orthorhombic Pt2 Ta1 (space group Cmcm)
functional: r2SCAN
unit cell volume (Z = 4): 193.4 Å³

Al2BiSe4 (space group P4/nnc)
functional: PBEsol
unit cell volume (Z = 4): 743.9 Å³